DFT-HSE06 run on Cd4SeS2Te in Cm finished: volume = 28.7 Å³/atom